DFT results

- Sn2GeSi (space group R3m, No. 160): LAK cell volume (hexagonal axes) 356.9 Å³, number of formula units Z 3